- PdPtZn2 (space group P4/mmm): r2SCAN meta-GGA average Bader charge of Pd -0.37 e, average Bader charge of Pt -0.79 e, average Bader charge of Zn 0.58 e
- AlInPt4Sc2 (space group #164): r2SCAN meta-GGA calculated energy gap including spin-orbit interaction 0.00 eV
- AgDySe2 (space group #109): r2SCAN meta-GGA (remark: 4f levels left out) spontaneous polarization 10.5 μC cm⁻², upper-bound estimate of the polarization reversal barrier Eb 2.8 meV atom⁻¹, polar double-well depth (upper bound) 2.8 meV atom⁻¹, ideal polarisation reversal field (upper limit) 2.7 MV/cm, E_nonpolar − E_polar 2.8 meV atom⁻¹
- CeNa2Cs3Br9 (space group #164): r2SCAN+rVV10 cell volume per atom 36 A^3/atom
- FeCs4O3 (space group #2), neutral vacancy on the O sublattice (7-fold site), 32-site supercell: GGA-PBEsol (remark: doubtful: the moment doesn't fit the electron count, so bands are partly filled on this k-mesh) calculated largest eigenvalue gap in the neighborhood of the Fermi level 0.598 eV, calculated E_gap (HOMO-LUMO) 0.000 eV
- CaMg2Si2 (space group I4/mmm): r2SCAN meta-GGA ε″ (interband, 3 eV) 13, ε″ (interband, 5 eV) 7.5
- Pd4LaSi12 (space group #204): r2SCAN meta-GGA Vzz(La) 0.00 ×10²¹ V/m², Vzz(Pd) 1.47 ×10²¹ V/m², ηQ(Pd) 0.00, magnitude of CQ(Pd) 23.4 MHz, Pd NQR frequency ν_NQR (highest line) 7.02 MHz, Vzz(Si) -2.85 ×10²¹ V/m²
- TiZr4HfSc2 (space group #123): r2SCAN meta-GGA Sc 3d partial density of states at the Fermi level per eV per Sc atom 0.87, Hf 5d partial density of states at the Fermi level per eV per Hf atom 0.89, Zr 4d partial density of states at the Fermi level per eV per Zr atom 1.30, Ti 3d partial density of states at the Fermi level per eV per Ti atom 1.10
- CuLaSrSbO6 (space group #7): r2SCAN+U maximum local spin magnetic moment μ_spin within a sphere 0.72 Bohr magnetons, E(best non-AM order) − E(best AM order) -9.4 meV per magnetic atom
- Ag3Sb4Te8 (space group #12): r2SCAN+rVV10 occupied Te 5s band center relative to the Fermi level -11.23 eV, per-atom electron population of the occupied Te(5p) states 4.4, occupied Te 5p band center relative to the Fermi level -2.80 eV
- GaRh2V (space group #225): PBEsol+DMFT maximum long-time d-shell magnetic moment in the paramagnetic phase 1.203 Bohr magnetons, largest unscreened (instantaneous) d-shell local moment 2.104 Bohr magnetons, mass enhancement factor 1.810
- Al4C2SeS (space group #82): r2SCAN meta-GGA ρ_calc 3.19 g cm⁻³, formation energy with respect to competing phases 8 meV atom⁻¹, cohesive energy Ec 5.02 eV atom⁻¹
- Al3ZnSc12 (space group #123): r2SCAN meta-GGA shortest Sc–Sc bond length 3.11 angstrom, shortest Sc–Zn distance 3.11 angstrom, shortest Sc–Al distance 3.12 angstrom
- Al2Ba2S5 (space group #15): r2SCAN+rVV10 E_above_hull 0.0 meV atom⁻¹, cohesive energy Ec 4.95 eV atom⁻¹, ρ_calc 3.53 g cm⁻³
- ZnTe (space group #63): r2SCAN with spin–orbit coupling (remark: The undoped crystal's own electrons and holes change the coefficient by 10 μV/K or more up to 10²¹ per cm³ at 300 K, up to 10²¹ at 600 K and up to 10²¹ at 900 K, and the second set's often at heavier doping and lower temperature too. Those values hang on the overlap, and on giving electrons and holes the same relaxation time. r2SCAN can close a real gap) σaa/τ at zero doping and T = 300 K 360 ×10¹⁸ per Ω m s, σaa/τ at zero doping and T = 600 K 360 ×10¹⁸ per Ω m s, σaa/τ at zero doping and T = 900 K 360 ×10¹⁸ per Ω m s, ratio of b-axis electrical conductivity to relaxation time at 300 K without doping 140 ×10¹⁸ per Ω m s, ratio of b-axis electrical conductivity to relaxation time at 600 K without doping 140 ×10¹⁸ per Ω m s, ratio of b-axis electrical conductivity to relaxation time at 900 K without doping 140 ×10¹⁸ per Ω m s
- ScCoRuIn (space group F-43m): r2SCAN meta-GGA colour parameter L* 76, CIELAB red-green coordinate a* -7, colour coordinate b* 13, chroma C* 15
- ordered Ga0.25Al0.75P (space group #38), neutral vacancy on the P sublattice (next to 4 Al), 32-site supercell: HSE06 hybrid DFT calculated largest eigenvalue gap in the neighborhood of the Fermi level 1.258 eV, calculated E_gap (HOMO-LUMO) 0.361 eV, total spin moment per cell 1 Bohr magnetons, maximum site-projected spin moment 0.075 Bohr magnetons
- MgCaSi2 (space group #62): r2SCAN meta-GGA volume-normalised absorption cross-section of a small spherical particle in water over 400–700 nm 12 μm²/μm³, volume-normalised absorption cross-section of a small spherical particle in water over 700–1350 nm 7.4 μm²/μm³
- Ga2MnSe4 (space group #121): r2SCAN meta-GGA rms vibrational amplitude of manganese along a single axis at T = 298 K 0.118 angstrom, rms vibrational amplitude of gallium along a single axis at T = 298 K 0.106 angstrom, rms vibrational amplitude of selenium along a single axis at T = 298 K 0.106 angstrom
- ZrGe (space group #63): r2SCAN meta-GGA formation energy from the elements -0.9 eV atom⁻¹
- Bi2SbS4I (space group #12): r2SCAN+rVV10 Vzz(Bi) 21.4 ×10²¹ V/m², ηQ(Bi) 0.72, magnitude of CQ(Bi) 219 MHz, Bi NQR frequency ν_NQR (highest line) 34.9 MHz, Vzz(Sb) -4.68 ×10²¹ V/m², ηQ(Sb) 0.41
- Y2TeS2 (space group Immm), electrons: r2SCAN with spin–orbit coupling Seebeck coefficient S at T = 900 K and doping concentration 1e+18 cm⁻³ -707 μV K⁻¹, Seebeck coefficient S at T = 900 K and doping concentration 1e+19 cm⁻³ -509 μV K⁻¹, Seebeck coefficient S at T = 900 K and doping concentration 1e+20 cm⁻³ -315 μV K⁻¹, Seebeck coefficient S at T = 900 K and doping concentration 1e+21 cm⁻³ -144 μV K⁻¹
- Ga3Al2AsBi4 (space group #44), at the lattice parameters of Ga3Al2AsSb4: PET-OMat-S (machine-learned potential) min. optical phonon freq. at Γ (imag. as negative) 21.58 1/cm
- C24H56BiI9N4 (space group P-1): r2SCAN meta-GGA (remark: doubtful: the cell isn't fully relaxed) me* 6.66 m0